First-principles data

DFT (LDA) predicts that trigonal arsenic monosulfide (AsS) (P3̄m1) (remark: doubtful: it relaxed to a cell whose proportions differ from the given one's by over 8%) has a conventional cell volume (12 atoms) of 230.2 Å³.

DFT (r2SCAN) predicts that monoclinic Ir₃NiSi₂ (P2₁/m) has a conventional cell volume (Z = 2) of 154.0 Å³.

DFT (PBE) predicts that rhombohedral ordered K₀.₅Li₀.₅NbO₃ (R32) has a volume of the unit cell (hexagonal axes, 30 atoms) of 371.7 Å³.

r2SCAN+rVV10 predicts that orthorhombic ordered Cs₀.₅Rb₀.₅Al₃O₂N₂ (C222) has a unit cell volume (64 atoms) of 798.7 Å³.

DFT (r2SCAN) gives cubic ZnRh₇ (Fm3̄m) a cell volume V (32 atoms) of 437.1 Å³ and a volume per atom of 13.66 Å³.

r2SCAN+rVV10 predicts that rhombohedral BiIn₃Li (R3m) has a unit cell volume (hexagonal axes) of 457.3 Å³ and a number of formula units Z of 3.

DFT (PBEsol) gives monoclinic BiIn₂Ag₂ (Cm) a cell volume (Z = 2) of 225.7 Å³ and a volume per atom of 22.57 Å³.

DFT (r2SCAN) gives rhombohedral FeLiS₂ (R3) a unit cell volume (hexagonal axes, 36 atoms) of 867.2 Å³ and a volume per atom of 24.09 Å³.

r2SCAN+U gives KLiNpBr6 (P-31c) a conventional cell volume of 634.5 Å³ and a number of atoms in the cell of 18.

PBE+D3(BJ) gives rhombohedral zirconium monobromide (ZrBr) (R3̄m) a cell volume (hexagonal axes, 12 atoms) of 294.5 Å³.

DFT (r2SCAN) gives triclinic nickel tungstate (NiWO₄) (P1̄) (remark: not the ground state) a cell volume of 127.2 Å³, a number of formula units Z of 2 and a volume per atom of 10.60 Å³.

DFT (PBEsol) predicts that orthorhombic AuK₂As (Cmcm) has a conventional cell volume (Z = 4) of 461.0 Å³.

DFT (r2SCAN) predicts that orthorhombic InPd₂Sr₂ (Fdd2) has a cell volume (40 atoms) of 1042 Å³.

DFT (PBEsol) gives monoclinic Ge₅S₄Se (C2/m) a volume of the unit cell of 390.2 Å³ and a number of formula units Z of 2.

r2SCAN+rVV10 predicts that monoclinic Nb₂O₃Br₄ (C2) has a volume of the unit cell (18 atoms) of 431.8 Å³.

PET-OMat-S (machine-learned potential) predicts that PbSnS2 (C2/m) has a unit cell volume (Z = 4) of 416.4 Å³ and a volume per atom of 26.02 Å³.